DFT results

formula & space group & method & result \\
\hline
VFeRhPt & Pmmm & r²SCAN & distance between the nearest iron and platinum atoms 2.65 angstrom; distance between the nearest vanadium and rhodium atoms 2.65 angstrom \\
Ba$_{2}$Au$_{6}$GaAl & C2/m & r²SCAN & distance between the nearest gold and aluminum atoms 2.52 angstrom; distance between the nearest gold and gallium atoms 2.55 angstrom; distance between the nearest barium and gold atoms 3.52 angstrom \\
PdAl6Si2 & P-62m & r²SCAN & distance between the nearest aluminum and silicon atoms 2.50 angstrom; distance between the nearest palladium and aluminum atoms 2.55 angstrom \\
Ca$_{2}$GaGe & P2$_{1}$/m & r²SCAN & distance between the nearest gallium and germanium atoms 2.58 angstrom; distance between the nearest calcium and germanium atoms 3.12 angstrom \\
Sc$_{6}$MnPt$_{5}$ & Immm & r²SCAN & distance between the nearest scandium and platinum atoms 2.71 angstrom; distance between the nearest scandium and manganese atoms 2.90 angstrom \\
LaNiO$_{2}$ & P4/mmm & r²SCAN+U & distance between the nearest nickel and oxygen atoms 1.99 angstrom; distance between the nearest lanthanum and oxygen atoms 2.60 angstrom \\
KTlGeSeS$_{2}$ & P$\bar{1}$ & r²SCAN+rVV10 & distance between the nearest germanium and sulfur atoms 2.17 angstrom; distance between the nearest germanium and selenium atoms 2.32 angstrom; distance between the nearest thallium and selenium atoms 3.06 angstrom; distance between the nearest potassium and sulfur atoms 3.21 angstrom \\
RhPd$_{3}$Pt$_{2}$ & P4/mmm & r²SCAN & distance between the nearest rhodium and palladium atoms 2.73 angstrom; d$_{NN}$(Pd–Pd) 2.74 angstrom; d$_{NN}$(Pt–Pt) 2.74 angstrom \\
ZrNb2Co9 & R-3m & r²SCAN & d$_{NN}$(Co–Co) 2.37 angstrom; distance between the nearest zirconium and cobalt atoms 2.75 angstrom; distance between the nearest niobium and cobalt atoms 2.76 angstrom \\
SrAg2F4 & C2/m & r²SCAN & distance between the nearest silver and fluorine atoms 2.23 angstrom; distance between the nearest strontium and fluorine atoms 2.42 angstrom \\
ZrMn$_{2}$ & R$\bar{3}$m & r²SCAN & d$_{NN}$(Mn–Mn) 2.55 angstrom; distance between the nearest zirconium and manganese atoms 2.98 angstrom \\
Ta$_{5}$VW$_{4}$ & P4/mmm & r²SCAN & distance between the nearest tantalum and tungsten atoms 2.77 angstrom; distance between the nearest tantalum and vanadium atoms 2.78 angstrom \\
Ca$_{2}$MgPt$_{3}$Zn$_{4}$ & P$\bar{4}$m2 & r²SCAN & distance between the nearest platinum and zinc atoms 2.50 angstrom; distance between the nearest magnesium and zinc atoms 2.64 angstrom; distance between the nearest calcium and platinum atoms 3.04 angstrom \\
Sr$_{2}$Au$_{3}$In$_{6}$ & P$\bar{6}$2m & r²SCAN & distance between the nearest gold and indium atoms 2.71 angstrom; distance between the nearest strontium and gold atoms 3.51 angstrom \\
Rb$_{3}$ScNp$_{2}$O$_{9}$ & P$\bar{3}$m1 & r²SCAN & distance between the nearest neptunium and oxygen atoms 2.03 angstrom; distance between the nearest scandium and oxygen atoms 2.16 angstrom; distance between the nearest rubidium and oxygen atoms 2.96 angstrom \\
ZrCrPd$_{14}$ & P4/mmm & r²SCAN & distance between the nearest chromium and palladium atoms 2.76 angstrom; d$_{NN}$(Pd–Pd) 2.77 angstrom; distance between the nearest zirconium and palladium atoms 2.77 angstrom \\
Li$_{7}$VAs$_{4}$ & C2/c & r²SCAN & distance between the nearest vanadium and arsenic atoms 2.36 angstrom; distance between the nearest lithium and arsenic atoms 2.53 angstrom \\
Ba$_{3}$MgW$_{2}$O$_{9}$ & C2 & r²SCAN+U & distance between the nearest tungsten and oxygen atoms 1.88 angstrom; distance between the nearest magnesium and oxygen atoms 2.07 angstrom; distance between the nearest barium and oxygen atoms 2.84 angstrom \\
BaNiGa & P2$_{1}$/c & r²SCAN & distance between the nearest nickel and gallium atoms 2.33 angstrom; distance between the nearest barium and nickel atoms 3.04 angstrom \\
Ni$_{2}$Sn & P6$_{3}$/mmc & r²SCAN & distance between the nearest nickel and tin atoms 2.45 angstrom; d$_{NN}$(Ni–Ni) 2.61 angstrom \\
CaPt$_{2}$AlSn & P4/nmm & r²SCAN & distance between the nearest platinum and aluminum atoms 2.53 angstrom; distance between the nearest platinum and tin atoms 2.66 angstrom; distance between the nearest calcium and platinum atoms 3.25 angstrom \\
KMg2ReN4 & Pmn21 & r²SCAN & distance between the nearest rhenium and nitrogen atoms 1.80 angstrom; distance between the nearest magnesium and nitrogen atoms 2.08 angstrom; distance between the nearest potassium and nitrogen atoms 2.57 angstrom \\
CaAu4Cd2 & I4/mmm & r²SCAN & d$_{NN}$(Cd–Cd) 2.78 angstrom; d$_{NN}$(Au–Au) 2.82 angstrom; distance between the nearest calcium and gold atoms 3.07 angstrom \\
ZrRuAl$_{2}$ & P4/mmm & r²SCAN & distance between the nearest ruthenium and aluminum atoms 2.56 angstrom; distance between the nearest zirconium and aluminum atoms 3.01 angstrom \\